First-principles data

Crystal; Symmetry; Functional; Formation enthalpy [eV/atom]
Tl3Pu3HfS8; R-3m; r2SCAN+rVV10; -1.57
HfTa3Si2; Fmm2; DFT-r2SCAN; -0.64
Mg3Zn2SeTe4; R3m, #160; DFT-HSE06; -0.88
WPd2; Immm, #71; PET-OMAD-S (machine-learned potential); -0.13
NiPdS2; P-4m2, #115; DFT-r2SCAN; -0.44
Au2ZnAl2; Pmmn, #59; DFT-r2SCAN; -0.36
C24H42Br2N2S2Si2; P-1, #2; r2SCAN+rVV10; -0.11
RbLiSnBr6; P312, #149; AM05; -1.23